| Compound | Symmetry | System | Functional | Result |
|---|---|---|---|---|
| tellurium | P3$_{1}$21 | +5.4% shear deformation between [11$\bar{2}$0] and [1$\bar{1}$00] | MS-B86bl | total energy per atom referenced to zero strain 3.785 meV per atom; shearing stress 0.661 GPa |
| In$_{2}$BP$_{3}$ | I$\bar{4}$m2 | -0.5% equibiaxial strain in (001) | DFT (PBEsol) | total energy per atom referenced to zero strain 0.456 meV per atom; ⟨σ$_{∥}$⟩ (tension positive) -0.645 GPa |
| MgScCu2 | Fm-3m | +2% biaxial strain in the (111) plane | SevenNet-l3i5 (machine-learned potential) | total energy per atom referenced to zero strain 5.543 meV per atom; ⟨σ$_{∥}$⟩ (tension positive) 2.749 GPa |
| Rb$_{2}$HfBr$_{4}$I$_{2}$ | C2/m | -2.4% [010] uniaxial strain | r2SCAN meta-GGA | total energy per atom referenced to zero strain 1.290 meV per atom; uniaxial normal stress (compression negative) -0.477 GPa |
| YScIn$_{2}$N$_{4}$ | P4mm | -1% equibiaxial strain in (001) | vdW-DF3-opt1 | total energy per atom referenced to zero strain 2.535 meV per atom; ⟨σ$_{∥}$⟩ (tension positive) -3.049 GPa |
| Sc$_{4}$As$_{2}$Se$_{3}$ | C2/m | +1.5% [010] uniaxial strain | MACE-MPA-0+D3(BJ) (machine-learned potential) | total energy per atom referenced to zero strain 1.313 meV per atom; uniaxial normal stress (compression negative) 1.303 GPa |
| MgCd$_{3}$Te$_{4}$ | Pmm2 | +1.2% shear deformation between [001] and [010] | DFT (PBEsol) | total energy per atom referenced to zero strain 0.283 meV per atom; shearing stress 0.223 GPa |
| 2H graphite (carbon) | - | +1.5% [1$\bar{1}$00] uniaxial strain | rVV10 | total energy per atom referenced to zero strain 6.072 meV per atom; uniaxial normal stress (compression negative) 14.72 GPa |
| Cd$_{4}$SSe$_{2}$Te | R3m | +2% equibiaxial strain in (10$\bar{1}$0) | MACE-MPA-0 (machine-learned potential) | total energy per atom referenced to zero strain 4.485 meV per atom; ⟨σ$_{∥}$⟩ (tension positive) 1.168 GPa |
| In$_{4}$BiSb$_{3}$ | P$\bar{4}$3m | +2.4% [001] uniaxial strain | CAM-B3LYP | total energy per atom referenced to zero strain 3.553 meV per atom |
| K2MgGeSe4 | I-42m | +3.6% biaxial strain in the (110) plane, other dimensions held | SevenNet-0 (machine-learned potential) | total energy per atom referenced to zero strain 10.40 meV per atom; ⟨σ$_{∥}$⟩ (tension positive) 1.514 GPa |
| Bi2S3 | R-3c | +1.6% uniaxial strain along [0001] | SOGGA | total energy per atom referenced to zero strain 0.524 meV per atom; uniaxial normal stress (compression negative) 0.410 GPa |
| InSe | - | sheet, -0.8% uniaxial strain along a shortest lattice vector | PBEsol+D3(BJ) | total energy per atom referenced to zero strain 0.509 meV per atom; uniaxial membrane stress (negative in compression) -0.434 N/m |
| Sn5S2SeTe2 | R-3m | +0.8% biaxial strain in the (0001) plane | optPBE-vdW | total energy per atom referenced to zero strain 0.786 meV per atom; ⟨σ$_{∥}$⟩ (tension positive) 0.553 GPa |
| B1 magnesium selenide | - | +4.5% (110) biaxial strain, out-of-plane dimension fixed | DFT (PBEsol) | total energy per atom referenced to zero strain 36.21 meV per atom; ⟨σ$_{∥}$⟩ (tension positive) 5.818 GPa |
| Al$_{5}$AsSb$_{4}$ | R3m | +2% [1$\bar{1}$00] uniaxial strain | PET-OMat-S (machine-learned potential) | total energy per atom referenced to zero strain 2.742 meV per atom; uniaxial normal stress (compression negative) 1.520 GPa |
| Ga3AlPAs3 | P3m1 | +1% biaxial strain in the (10-10) plane | CHGNet 0.3.0 (machine-learned potential) | total energy per atom referenced to zero strain 0.833 meV per atom; ⟨σ$_{∥}$⟩ (tension positive) 0.570 GPa |
| PNO | I2$_{1}$2$_{1}$2$_{1}$ | -0.8% [100] uniaxial strain | DFT (PBEsol) | total energy per atom referenced to zero strain 0.228 meV per atom; uniaxial normal stress (compression negative) -0.724 GPa |
| Ga$_{5}$Al$_{3}$Sb$_{4}$As$_{4}$ | Amm2 | -3% [100] uniaxial strain | r2SCAN meta-GGA | total energy per atom referenced to zero strain 7.913 meV per atom; uniaxial normal stress (compression negative) -3.325 GPa |
| CdZnSeTe | R3m | +1.6% (10$\bar{1}$0) biaxial strain, out-of-plane dimension fixed | DFT (PBEsol) | total energy per atom referenced to zero strain 4.502 meV per atom; ⟨σ$_{∥}$⟩ (tension positive) 1.781 GPa |
| titanium | P6/mmm | +1.2% shear deformation between [11$\bar{2}$0] and [1$\bar{1}$00] | PET-OMat-S (machine-learned potential) | total energy per atom referenced to zero strain 0.387 meV per atom; shearing stress 0.651 GPa |
| SrAg4 | I4/mmm | -0.8% biaxial strain in the (100) plane | PET-MAD-S 1.6 (machine-learned potential) | total energy per atom referenced to zero strain 0.366 meV per atom; ⟨σ$_{∥}$⟩ (tension positive) -0.334 GPa |
| IrIn$_{2}$ | Fddd | -3% equibiaxial strain in (001) | PET-MAD-S 1.6 (machine-learned potential) | total energy per atom referenced to zero strain 23.54 meV per atom; ⟨σ$_{∥}$⟩ (tension positive) -6.414 GPa |
| Al$_{5}$C$_{3}$N | P6$_{3}$mc | +1% [11$\bar{2}$0] uniaxial strain | vdW-DF3-opt2 | total energy per atom referenced to zero strain 0.971 meV per atom; uniaxial normal stress (compression negative) 2.774 GPa |
| CsRb2ReO4 | I-4 | +2.4% biaxial strain in the (001) plane | MACE-MPA-0+D3(BJ) (machine-learned potential) | total energy per atom referenced to zero strain 4.832 meV per atom; ⟨σ$_{∥}$⟩ (tension positive) 1.426 GPa |
| InGaB2N4 | Amm2 | +3.6% uniaxial strain along [010], other dimensions held | DFT-LDA | total energy per atom referenced to zero strain 13.35 meV per atom; uniaxial normal stress (compression negative) 13.31 GPa |
| lithium niobate-type magnesium titanate | - | +2% (10$\bar{1}$0) biaxial strain, out-of-plane dimension fixed | optPBE-vdW | total energy per atom referenced to zero strain 8.363 meV per atom; ⟨σ$_{∥}$⟩ (tension positive) 6.462 GPa |
| Ni$_{2}$CuSn | Fm$\bar{3}$m | +1% [110] uniaxial strain | PET-OMat-S (machine-learned potential) | total energy per atom referenced to zero strain -0.216 meV per atom; uniaxial normal stress (compression negative) -0.437 GPa |
| In$_{2}$Ga$_{3}$AlAs$_{6}$ | C222 | +1.5% equibiaxial strain in (001) | TM | total energy per atom referenced to zero strain 3.146 meV per atom; ⟨σ$_{∥}$⟩ (tension positive) 1.307 GPa |
| Sn$_{4}$SiGe$_{5}$ | Imm2 | -2% equibiaxial strain in (010) | MACE-MPA-0 (machine-learned potential) | total energy per atom referenced to zero strain 5.863 meV per atom; ⟨σ$_{∥}$⟩ (tension positive) -1.733 GPa |
| O1-nickel dioxide | P$\bar{3}$m1 | +2.25% shear deformation between [11$\bar{2}$0] and [1$\bar{1}$00] | rev-vdW-DF2 | total energy per atom referenced to zero strain 2.002 meV per atom; shearing stress 2.897 GPa |
| zinc sulfide | R3m | +4.5% equibiaxial strain in (0001) | r2SCAN+D3(BJ)-ATM | total energy per atom referenced to zero strain 37.12 meV per atom; ⟨σ$_{∥}$⟩ (tension positive) 6.402 GPa |